compound; space group; observed; method; resistivity at 300 K [μΩ cm]
Ge1 Os1 Sc1; #189; -; PBEsol with spin–orbit coupling; 98.0
TaW4; I4/mmm; Ta0.2W0.8 (alloy, Im-3m): resistivity 10.5 μΩ cm (polycrystal, powder metallurgy, read from smoothed curve); r2SCAN meta-GGA; 4.7